{"formula": "Ba4La4Sb3As", "sg": "Amm2", "xc": "HSE", "computed bandgap energy [eV]": 0.00}
{"formula": "BaLa5In4", "sg": "P4/mmm", "xc": "r²SCAN", "ħω_p (intraband, unscreened) [eV]": 2.31, "minimum principal-axis bare plasma energy ħω_p,min [eV]": 0.99, "lowest volume plasmon energy Ep [eV]": 10.01, "quasi-static Q_LSPR (−ε1/ε2) at 633 nm": 0.29, "solar absorptivity of the opaque material [%]": 38, "daylight transmission at 10 nm thickness [%]": 26}
{"formula": "NiVO4", "sg": "C2/m, No. 12", "xc": "r2SCAN+U", "maximum ρλ over the transport axes [×10⁻¹⁶ Ω m²]": 261, "charge-current spin polarization Pj [%]": 100}
{"formula": "NiPd2", "sg": "I4/mmm, No. 139", "xc": "r²SCAN", "modulus of rigidity (G) [GPa]": 72, "Young's modulus E [GPa]": 192}
{"formula": "VZn13", "sg": "C2/m", "xc": "r²SCAN", "3d-projected local density of states at the Fermi level per eV per vanadium atom": 1.25, "3d-projected local density of states at the Fermi level per eV per zinc atom": 0.007}
{"formula": "Sc6MoO12", "sg": "R-3, No. 148", "case": "electron trapped by its own lattice distortion", "xc": "r²SCAN", "polaron self-trapping energy [eV]": 0.73, "trap level below the conduction band edge [eV]": 1.55, "lattice deformation energy [eV]": 0.82}
{"formula": "film of ZrB2(11-20) (P6/mmm) on FeNi3(100) (Pm-3m)", "xc": "r2SCAN+rVV10", "work of separation (WoS) [J m⁻²]": 4.49, "shortest interatomic distance across the interface [Å]": 2.05, "Φ(ZrB2) − Φ(FeNi3) [eV]": -0.870}
{"formula": "MgZnSe (Mg fraction 0.75)", "sg": "P6_3mc, No. 186", "case": "random mixed crystal", "xc": "HSE", "computed band gap in the presence of spin-orbit coupling [eV]": 3.23, "computed band gap bowing parameter [eV]": 0.27}
{"formula": "Li2Ba2US5", "sg": "C2/m, No. 12", "xc": "HSE", "computed bandgap energy [eV]": 2.27}
{"formula": "LaCoSi3", "sg": "I4mm, No. 107", "xc": "r²SCAN", "electric field gradient (EFG) Vzz at lanthanum nuclei [×10²¹ V/m²]": 3.31, "electric field gradient asymmetry η at the lanthanum nucleus": 0.00, "magnitude of CQ(La) [MHz]": 16.5, "highest pure quadrupole resonance frequency of lanthanum [MHz]": 3.54, "electric field gradient (EFG) Vzz at cobalt nuclei [×10²¹ V/m²]": -2.22, "electric field gradient asymmetry η at the cobalt nucleus": 0.00}
{"formula": "K3Mg2SbO6", "sg": "C2/m, No. 12", "xc": "r²SCAN", "hull distance [meV per atom]": 17, "atomisation energy per atom [eV atom⁻¹]": 4.26, "theoretical density [g/cc]": 4.08, "spin-orbit-corrected formation energy per atom [eV atom⁻¹]": -2.132}
{"formula": "Ba6PtSb2N", "sg": "P2_1/c, No. 14", "case": "recoil-free γ-ray resonance absorption by antimony-121", "xc": "r2SCAN+rVV10", "Sb Mössbauer isomer shift with respect to InSb [mm/s]": 0.98, "quadrupole coupling eQV_zz at the Sb site [mm/s]": 1.71, "electric field gradient (EFG) Vzz at antimony nuclei [×10²¹ V/m²]": -3.91, "electric field gradient asymmetry η at the antimony nucleus": 0.60}
{"formula": "SrLa2Y", "sg": "R3m, No. 160", "xc": "r²SCAN", "μ_Sr [μ_B]": 0.14, "μ_Y [μ_B]": -0.06}
{"formula": "BaIn2As2", "sg": "P2/m, No. 10", "case": "conduction-band electrons", "xc": "HSE06 with spin–orbit coupling", "peak thermoelectric power factor per relaxation time at 300 K [×10¹⁰ W/(m K² s)]": 2.5, "peak thermoelectric power factor per relaxation time at 600 K [×10¹⁰ W/(m K² s)]": 11, "peak thermoelectric power factor per relaxation time at 900 K [×10¹⁰ W/(m K² s)]": 27}
{"formula": "BaZn2Si2O7", "sg": "Cmcm, No. 63", "case": "point defect V_Si⁰, μ_Si at the Si-rich limit", "xc": "r²SCAN", "formation energy [eV]": 12.26}
{"formula": "V4CoIr4", "sg": "I4/mmm, No. 139", "xc": "r²SCAN", "formation energy per atom [eV atom⁻¹]": -0.42}